Formula & Symmetry & System & Theory & Remark & Result \\
\hline
Hf2ReS3Se3 & Cm & +1% biaxial strain in the (001) plane & rVV10 & - & volume 22.7 Å³/atom \\
AgIn3Sb2Te2 & P-4m2 & - & r2SCAN+rVV10 & - & least Grüneisen parameter of a zone-centre line above 50 cm⁻¹ 1.14; highest zone-centre line's Grüneisen parameter 1.14; highest Raman-active line's slope with pressure 4.65 cm⁻¹ per GPa; highest zone-centre line's slope with pressure 4.65 cm⁻¹ per GPa; highest vibration at Γ, without the longitudinal shift 184 cm⁻¹; bulk modulus under hydrostatic pressure 45 GPa \\
Nb6WZn & I4/mmm & copper substitutional on zinc (Cu_Zn), 1 in 4 & HSE06 & doubtful: it includes the strain energy of another functional's geometry & substitution energy 0.39 eV \\
beta-Ga2O3 & C2/m & S on O's site next to interstitial O & PBE0 & S_O–O_i(+2) has rearranged away from the named sites & binding energy (positive if they attract) (S_O(+2) + O_i(0) → S_O–O_i(+2)) 2.78 eV \\
AgIn5S8 & F-43m & Mn on In's site, site 16e at 0.63 0.63 0.63 & r2SCAN with HSE06 band edges & - & zero phonon line (hole capture at charge 0) 0.73 eV \\
PaSi2 & P6/mmm & - & r²SCAN & - & colour CIELAB (L*) 74; colour CIELAB (a*) 2; colour CIELAB (b*) 1; colour CIELAB (C*) 3 \\
Ca2Ag9Zn3 & C222 & - & r²SCAN & - & permittivity at 633 nm (ε1) -19; permittivity at 633 nm (ε2) 9.5 \\
C10H12F6FeN4O6S2 & P-1 & - & r2SCAN+rVV10 & - & mean Bader charge (F) -0.67 e \\
Ni2Si & P-62m & (10-10) surface, Ni-terminated, with Si, Ni and Ni2Si beneath & r²SCAN & - & tensile surface stress averaged over directions 4.0 N/m \\
Ni3PtGa4 & R3 & - & r²SCAN & - & reflectance (450 nm) 49 %; reflectance (550 nm) 55 %; reflectance (633 nm) 55 %; reflectance (650 nm) 54 % \\
SrCuInTe3 & P2_1/m & - & r2SCAN+rVV10 & - & mean phonon frequency (Sr) 97 cm-1; mean phonon frequency (Cu) 116 cm-1; mean phonon frequency (In) 96 cm-1; mean phonon frequency (Te) 96 cm-1 \\
AgMg2GaSe4 & I-42m & - & strained cells' levels (r2SCAN, without spin-orbit coupling) & - & holes' deformation potential 0.7 eV \\
LaScAg2F8 & I4/mmm & - & SevenNet-0 (machine-learned potential) & - & volume 14.8 Å³/atom \\
Ca2Ni3Ir & R-3m & - & r²SCAN & - & states at the Fermi level 0.52 per eV per atom \\
Hf2In2C & R-3m & - & r²SCAN & - & permittivity at 633 nm (ε1) 2.0; permittivity at 633 nm (ε2) 20 \\
Sr6Co3ScO12 & P1 & - & HSE06 & - & calculated least direct gap 2.83 eV \\